DFT results

According to PBE+D3(BJ), CaGeF4 in P4/nmm has a volume of the unit cell of 166.0 Å³ and a number of formula units Z of 2.
At the PET-OMAD-S+D3(BJ) (machine-learned potential) level, Ti2Si in P63/mmc shows a volume of the unit cell (6 atoms) of 84.32 Å³.